Within r2SCAN+U, Cs2CoP4O12 [P21/c] is found to have a unit cell volume (Z = 4) of 1249 Å³. Within r2SCAN+D3(BJ)-ATM, KBa4Bi3O [I4/mcm] is found to have a unit cell volume of 1356 Å³ and a number of formula units Z of 4. Sr2NiRhIn4 [Amm2] was studied in r²SCAN, where its unit cell volume equals 381.0 Å³ and its number of atoms in the cell equals 16. Sc2Pt3Ga [P-3m1] was studied in r²SCAN, where its unit cell volume equals 100.4 Å³ and its number of atoms in the cell equals 6. Mn3NbFe2 [P4/mmm] was studied in r2SCAN+rVV10, where its unit cell volume equals 82.12 Å³, its number of formula units Z equals 1 and its volume per atom equals 13.69 Å³. Within PBEsol, InFeTa2O8 [Cm] is found to have a unit cell volume of 325.6 Å³ and a number of atoms in the cell of 24. Ge [Ia-3] was studied in PET-OMAD-S (machine-learned potential), where its unit cell volume equals 333.7 Å³ and its number of atoms in the cell equals 16. Within r²SCAN, Li3InF6 [P21/c] is found to have a unit cell volume of 212.8 Å³ and a number of atoms in the cell of 20. D022-TiNi3 was studied in LDA, where its unit cell volume equals 87.71 Å³ and its number of atoms in the cell equals 8. Within r²SCAN, Mn3Rh [Cmcm] is found to have a unit cell volume of 226.6 Å³ and a number of atoms in the cell of 16. MgLa2 [P4/mmm] was studied in PBEsol, where its unit cell volume equals 187.8 Å³ and its number of atoms in the cell equals 6. Within PET-OMAD-S (machine-learned potential), In2GaAlSb4 [P-4m2] is found to have a unit cell volume of 252.9 Å³ and a number of formula units Z of 1. Cr2Pt9In [P4/mmm] was studied in r²SCAN, where its unit cell volume equals 183.4 Å³ and its number of atoms in the cell equals 12. Within HSE06, CaPbGe2O6 [Fm-3m] is found to have a unit cell volume of 434.3 Å³ and a number of formula units Z of 4. TiSi4C5 [P3m1] was studied in PBEsol, where its unit cell volume equals 108.4 Å³ and its number of atoms in the cell equals 10. PTe [I4/mmm] was studied in HSE06, where its unit cell volume (8 atoms) equals 199.1 Å³.